Calculated properties

Crystal  Symmetry  Theory  Remark  Result
orthorhombic CuPSe  Pmn21  MACE-MPA-0 (machine-learned potential)  -  unit-cell volume (Z = 2) 108.3 Å³
tetragonal Ca4InSnGe4  P4/m  BEEF-vdW  -  cell volume (Z = 1) 253.3 Å³
tetragonal CdCl2  P-4m2  DFT-LDA  -  unit-cell volume 75.99 Å³; number of formula units Z 1
Eu2HgSeTe2  I4/mmm  HSE06 hybrid DFT  doubtful: it relaxed to a cell whose proportions differ from the given one's by over 8%  unit cell volume 397.1 Å³; number of atoms in the cell 12
Li2MoF6  P312  MS-B86bl  -  conventional cell volume (Z = 1) 109.7 Å³
trigonal In7GaWSe7  P3m1  r²SCAN+rVV10  -  unit-cell volume 440.6 Å³; number of atoms in the cell 16
Sr2Zn2O2TeS  P3m1  r2SCAN meta-GGA  -  volume of the unit cell 170.2 Å³; number of atoms in the cell 8; volume per atom 21.28 Å³
cubic NaBaAs  F-43m  HSE06 hybrid DFT  -  volume of the unit cell (Z = 4) 419.3 Å³; volume per atom 34.94 Å³
monoclinic Sn2S3Se  Cm  r²SCAN+rVV10  -  cell volume V 286.8 Å³; number of formula units Z 2; volume per atom 23.90 Å³
hexagonal Sn2CGe  P63mc  DFT (PBEsol)  -  volume of the unit cell (8 atoms) 174.0 Å³
orthorhombic Ba2Pd3P3  Immm  r2SCAN meta-GGA  -  unit-cell volume 665.0 Å³; number of formula units Z 4; volume per atom 20.78 Å³
orthorhombic InOsO4  P21212  r2SCAN meta-GGA  -  unit cell volume 140.4 Å³; number of atoms in the cell 12